Computed values

r2SCAN gives B4 Ba2 Ir2 Rh3 (No. 69) (wavelength: 633, thickness: 10) a smallest eigenvalue of the plasma frequency tensor of 2.64 eV, a reflectance (633 nm) of 46 %, a −ε1/ε2 at 633 nm of 0.00, a lightness L* of 73, an a* of -1 and a b* component in CIE L*a*b* color space of 5.

PBEsol gives BaPd3Pt2 (P6/mmm) (wavelength: 633, thickness: 10) a smallest eigenvalue of the plasma frequency tensor of 3.42 eV, a plasma frequency anisotropy ωp,mid/ωp,max along the principal axes of 0.61, a reflectance (633 nm) of 61 %, a −ε1/ε2 at 633 nm of 0.31, a lightness L* of 83 and an a* of -3.